DFT results

| Compound | Symmetry | Theory | Energy separation between the two highest valence bands [eV] |
|---|---|---|---|
| Bi2TeO5 | P21/c | r²SCAN | 0.00 |